Simulation summary

Pd₇InSb₂P₂ (I4/mmm) by r2SCAN meta-GGA -> unit-cell volume 445.9 Å³, number of atoms in the cell 24